Y2Pd9In (P4/mmm, no. 123) | r2SCAN | mean Bader atomic volume of yttrium 13.1 Å^3 | mean Bader atomic volume of palladium 17.8 Å^3 | mean Bader atomic volume of indium 14.8 Å^3
Ag2ReCl6 (R-3) | r2SCAN+rVV10 | heat of formation -0.8 eV atom⁻¹
Ti3P-type Ta3Si | r2SCAN | average energy of a set of vacancies 3.04 eV
Y10NiAl3 (P63/mmc, no. 194) | r2SCAN (remark: the magnetic order is undecided) | largest site-resolved magnetic moment 0.15 μB | magnetization 0.07 T | abs(P(EF)) 9 %
URuGa (P-62m), +0.75% uniaxial strain along [0001] | PBEsol | cell length a 6.661 Å | c-axis lattice parameter 4.094 Å | theoretical density 12.95 g/cm³ | avg. NN distance rNN 2.669 Å | shortest bond length from Ga to its first coordination sphere 2.580 Å | longest Ga–neighbour distance in the first coordination sphere 3.196 Å; vs measured: unstrained URuGa (Fe2P type, P-62m): a = 7.076 Å
TiTa2C3 (Immm, no. 71) | r2SCAN | average linear thermal expansion coefficient at 300 K 5.8 ×10⁻⁶ K⁻¹ | average linear CTE (300–1000 K) 7.0 ×10⁻⁶ K⁻¹ | αL (full QHA, 300 K) 6.0 ×10⁻⁶ K⁻¹ | Grüneisen parameter γ at 300 K 1.91 | thermal pressure coefficient γV at 300 K 5.3 MPa/K | zero-point volume expansion 0.57 % of volume
EuLaPd2Sb2 (P-3m1, no. 164) | PET-OMat-S (machine-learned potential) | Hill-averaged shear modulus GH 25.54 GPa | VRH-averaged elastic modulus E 67.60 GPa | elastic stiffness constant C11 133.8 GPa | elastic stiffness constant C12 84.69 GPa | elastic stiffness constant C13 40.24 GPa | elastic stiffness constant C33 58.38 GPa
BaBi2O4 (C2/m) | CHGNet 0.3.0 (machine-learned potential) | volume 21 Å^3/atom
C10H4N4S4 (P21/c, no. 14) | r2SCAN + spin-orbit coupling | spin splitting ΔEVB 0.00 meV | α (VB spin splitting) 0.00 eV Å | conduction band spin-splitting energy 0.00 meV | conduction-band spin-splitting coefficient α 0.00 eV Å
Y2ScAlO6 (R-3) | LDA (remark: doubtful: it includes the strain energy of another functional's geometry) | heat of formation -3.8 eV atom⁻¹
AcSb (Fm-3m, no. 225) | r2SCAN | bulk modulus B 51 GPa
BaAu2O2 (I41/amd, no. 141) | HSE06 | calculated Eg (direct) 2.686 eV